Pd$_4$Mg$_8$Ca in C2/m, #12 by DFT-PBEsol => a-axis length 10.91 Å, unit-cell parameter b 9.343 Å, lattice constant c 5.631 Å